Simulation summary

Compound	Symmetry	Case	Functional	Bulk modulus B0 [GPa]	expt.
Sr4ZnTi3O12	Im-3m	-	r²SCAN	157	-
intermetallic Ta₂Al	I4/mmm, #139	-	PET-OMat-S (machine-learned potential)	164	-
antiferroelectric potassium cyanide	-	-	r2SCAN+D3	19	KCN (cubic, Fm-3m): bulk modulus 14.3 GPa (single crystal, 298 K, derived from single-crystal elastic constants)
intermetallic Ba₄ZnIn	P4/mmm, #123	-	PBEsol	15	-
titanium gallium nitride Ti₄GaN₂	Cmcm, #63	-	r²SCAN	195	-
magnesium titanium nitride MgTi₄N₂	Cmcm, #63	-	r²SCAN	154	-
intermetallic Pd₂Pt₂NiCu₃	P4/mmm, #123	m/n superlattice, m = 2, n = 2	SevenNet-0 (machine-learned potential)	190	-
lanthanum titanium nitride LaTiN₂	Pmmn, #59	-	r²SCAN	170	-
BiCu(PO4)2	P21/m	-	r²SCAN	28	-
Ni3Cu	I4/mmm	-	r²SCAN	205	-
intermetallic SrAu₂Al₃	C2/m, #12	-	r²SCAN	86	-
LaAgIn3	I4mm	-	r²SCAN	66	-
dysprosium yttrium nickel germanide DyY₃Ni₂Ge₆	P6/mmm, #191	-	MACE-MPA-0 (machine-learned potential)	93	-
intermetallic ZrAuAl	P6₃/mmc, #194	-	HSEsol	145	-
wurtzite mercuric telluride	-	-	r²SCAN	40	HgTe (zincblende, F-43m): bulk modulus 44 GPa
intermetallic Pr₃Tl₅	Cmcm, #63	-	r²SCAN	56	-